At the r²SCAN level, Fe6TaP4 (P-6m2) shows a volume scaling exponent of the magnetic moment of 3.12 and an inverse volume compressibility of 156 GPa.
According to r²SCAN, ZnRh2CoSc4 (R-3m) has a volume scaling exponent of the magnetic moment of 1.87 and an inverse volume compressibility of 116 GPa.
At the r²SCAN+rVV10 level, 1T-VS2 shows a volume scaling exponent of the magnetic moment of 0.63.
According to r²SCAN, ordered Zr0.5Ti0.5Au2 (P4/mmm) has a volume scaling exponent of the magnetic moment of 1.74 and an inverse volume compressibility of 157 GPa.